monoclinic PoTe3Cl4 in Cm, #8 was studied in r2SCAN+D3(BJ)-ATM, where its conventional cell volume equals 483.2 Å³, its number of formula units Z equals 2 and its volume per atom equals 30.20 Å³.
rhombohedral IrTe6I3 in R-3c, #167 was studied in r2SCAN+rVV10, where its conventional cell volume (hexagonal axes) equals 2066 Å³, its number of formula units Z equals 6 and its volume per atom equals 34.44 Å³.
orthorhombic BaFePtP2 in F222, #22 was studied in MACE-MPA-0 (machine-learned potential), where its conventional cell volume equals 397.0 Å³, its number of atoms in the cell equals 20 and its volume per atom equals 19.85 Å³.
orthorhombic Hf2ZrN in Cmmm, #65 was studied in r²SCAN, where its conventional cell volume (8 atoms) equals 141.2 Å³.
Within GGA-PBEsol, Ag4Zn2Al in Cmmm is found to have a conventional cell volume (14 atoms) of 231.5 Å³.
Within GGA-PBEsol, tetragonal Ba2TaNbO6 in P4/mmm, #123 is found to have a conventional cell volume (10 atoms) of 135.2 Å³.
rock-salt MgSe in Fm-3m was studied in PET-OMat-S (machine-learned potential), where its conventional cell volume (8 atoms) equals 167.0 Å³ and its volume per atom equals 20.88 Å³.
orthorhombic YHfTiIr2 in F222, #22 was studied in GGA-PBEsol, where its conventional cell volume (20 atoms) equals 400.5 Å³.
tetragonal Sc3Ir2Zn in P4/mmm, #123 was studied in PET-OMAD-S (machine-learned potential), where its conventional cell volume equals 100.6 Å³, its number of formula units Z equals 1 and its volume per atom equals 16.77 Å³.
Within r2SCAN+D3(BJ), orthorhombic Sc4P3S in Cmmm, #65 is found to have a conventional cell volume (Z = 2) of 291.1 Å³ and a volume per atom of 18.19 Å³.
Within PET-MAD-S 1.6 (machine-learned potential), orthorhombic Al5N2PAs2 in Imm2, #44 is found to have a conventional cell volume of 329.5 Å³ and a number of formula units Z of 2.
tetragonal CrAg3 in I4/mmm, #139 was studied in PET-OMat-S (machine-learned potential), where its conventional cell volume equals 139.6 Å³ and its number of formula units Z equals 2.
gamma-Ni2SiO4 was studied in MACE-MPA-0 (machine-learned potential), where its conventional cell volume (56 atoms) equals 539.4 Å³.
Within r2SCAN+U, schafarzikite (FeSb2O4) is found to have a conventional cell volume (28 atoms) of 448.0 Å³.
orthorhombic AlBP2 in Pmn21, #31 was studied in r2SCAN+D3(BJ)+SOC, where its conventional cell volume (8 atoms) equals 124.4 Å³.
monoclinic MoReS4 in Cm, #8 was studied in vdW-DF-cx, where its conventional cell volume (Z = 2) equals 208.1 Å³.
rhombohedral TiV2C2 in R-3m, #166 was studied in BEEF-vdW, where its conventional cell volume (hexagonal axes) equals 160.2 Å³, its number of atoms in the cell equals 15 and its volume per atom equals 10.68 Å³.
Within r²SCAN, Ta7B8S8 in P3m1 is found to have a conventional cell volume (Z = 1) of 337.6 Å³ and a volume per atom of 14.68 Å³.
Within r2SCAN+SOC, Nb3In in Pm-3n is found to have a conventional cell volume (8 atoms) of 149.6 Å³.
Within LDA, InGeScTe3 in C2 is found to have a conventional cell volume of 327.9 Å³ and a number of atoms in the cell of 12.
Within r2SCAN+SOC, rhombohedral TiTa4 in R-3m, #166 is found to have a conventional cell volume (hexagonal axes) of 266.9 Å³ and a number of formula units Z of 3.
Within SevenNet-l3i5 (machine-learned potential), rhombohedral ScBi2MnO6 in R3, #146 is found to have a conventional cell volume (hexagonal axes) of 405.7 Å³, a number of formula units Z of 3 and a volume per atom of 13.52 Å³.
cubic ZrZn6 in Fm-3m, #225 was studied in MS-PBEl, where its conventional cell volume equals 510.1 Å³ and its number of formula units Z equals 4.
Within GFN1-xTB (tight binding), CuPt-ordered GaAlAs2 in R3m, #160 is found to have a conventional cell volume (hexagonal axes) of 273.8 Å³ and a number of formula units Z of 3.
tetragonal CoPt8 in I4/mmm, #139 was studied in HSEsol, where its conventional cell volume (18 atoms) equals 262.2 Å³.
Within r2SCAN+U, tetragonal MgNiSiO4 in P4122, #91 is found to have a conventional cell volume of 261.5 Å³ and a number of formula units Z of 4.
tetragonal ZrSiO4 in P4/nbm, #125 was studied in GGA-PBEsol, where its conventional cell volume (Z = 2) equals 116.2 Å³ and its volume per atom equals 9.682 Å³.
Within r2SCAN+U, rhombohedral Fe2O3 in R-3m, #166 is found to have a conventional cell volume (hexagonal axes) of 1314 Å³, a number of atoms in the cell of 120 and a volume per atom of 10.95 Å³.
Within MACE-MPA-0+D3(BJ) (machine-learned potential), trigonal LaYO3 in P3m1, #156 is found to have a conventional cell volume of 74.66 Å³, a number of formula units Z of 1 and a volume per atom of 14.93 Å³.
orthorhombic Ge2SiC in Pmn21, #31 was studied in GGA-PBEsol, where its conventional cell volume (8 atoms) equals 120.1 Å³.
RbSrCaO6I in R3 was studied in HSE, where its conventional cell volume (hexagonal axes) equals 487.0 Å³ and its number of formula units Z equals 3.
hexagonal RhCu3 in P-6m2, #187 was studied in r²SCAN, where its conventional cell volume equals 48.96 Å³, its number of atoms in the cell equals 4 and its volume per atom equals 12.24 Å³.